| formula | space group | system | functional | remark | result |
|---|---|---|---|---|---|
| BeCd3S4 | P-43m, #215 | under biaxial strain of +0.5% in the (001) plane | r2SCAN meta-GGA | - | static relative permittivity 9.0 |
| V5Cr | Cmmm, #65 | - | r2SCAN meta-GGA | - | N(E_F) 1.30 per eV per atom |
| PdNb2O6 | C2/c | at 600 K | r2SCAN meta-GGA | - | lattice thermal conductivity (k_L) 3.2 W/m-K; lattice contribution to thermal conductivity in the isotopically pure limit 3.2 W/m-K; lattice thermal conductivity at a crystallite size of 100 nm 2.7 W/m-K; lattice thermal diffusivity α_L 1.1 mm²/s; C_V/V 2.93 MJ/(m³ K); heat-capacity-weighted mean anharmonic linewidth relative to frequency (%) 4.4 |
| C22H44N2O4 | P-1, #2 | - | r²SCAN+rVV10 | - | elastic shear modulus 6.3 GPa; Young's modulus 16.5 GPa; Poisson's ratio 0.31; density 1.22 g cm⁻³; bulk modulus (K) 12.2 GPa; universal anisotropy 17 |
| C34H22N6O14Zn4 | P-1 | - | r2SCAN meta-GGA | - | r2SCAN-calculated gap in the absence of spin-orbit effects 3.11 eV |
| ZnTi(BO3)2 | P21/c, #14 | Pr_Zn, defect formation energy minimized over growth conditions | r²SCAN with HSE06 band edges | further charges may be stable | defect formation energy at the valence band maximum (q = +1) -2.02 eV; defect formation energy at the valence band maximum (q = 0) 1.44 eV |
| YMg | Cmmm, #65 | - | r2SCAN meta-GGA | - | electron occupation of the 4d subshell per yttrium atom 2.4; centroid of the occupied Y 4d PDOS (E_F = 0) -0.99 eV |
| Ba4CoNbO8 | Cmmm, #65 | evaluated at temperature T = 300 K | r²SCAN+U | - | frequency at 50% cumulative lattice thermal conductivity 50 cm-1; frequency at 90% cumulative lattice thermal conductivity 181 cm-1 |